First-principles data

Within PET-OMat-S (machine-learned potential), orthorhombic PtNi2Co2Fe (Amm2, no. 38) (Amm2 ordering, 57% unlike pairs) is found to have an energy difference ΔE with respect to the Cm ordered configuration of -0.659 meV atom⁻¹.
tetragonal TaLaAsO (P4/nmm, no. 129) was studied in r2SCAN meta-GGA, where its spin polarization at E_F equals 7 %.
Within r2SCAN+rVV10 with the gap of HSE06, with independent particles, wurtzite-stannite CdCu2SiSe4 is found to have a largest principal static electronic refractive index n(0) of 2.74 and a Wemple–DiDomenico oscillator energy of 4.8 eV.
hexagonal AuLiTe (P6_3mc, no. 186) was studied in DFT (PBEsol), where its ΔH_f equals -0.51 eV/atom.
Within r2SCAN meta-GGA, Cu3Tl2SeS (R3m) is found to have a D(E) averaged from about 0.2 eV below to about 0.2 eV above E_F of 0.241 states/eV per atom, a G_VRH of 15.89 GPa, a Hill-averaged Young's modulus of 40.93 GPa, an elastic stiffness coefficient c11 of 52.91 GPa, an elastic stiffness coefficient c12 of 24.63 GPa and an elastic stiffness coefficient c13 of 20.66 GPa.
Within r2SCAN+rVV10, B33 PtZr(010) surface is found to have a WF of 3.86 eV.
Within rVV10, monoclinic Pt2Ta2HfS10 (C2/m, no. 12) is found to have a ΔH_f of -0.93 eV/atom.
hexagonal Ga2Pt3Sr (P6/mmm, no. 191) was studied in r2SCAN meta-GGA, where its closest Pt–Ga contact distance equals 2.56 Å and its closest Sr–Ga contact distance equals 3.28 Å.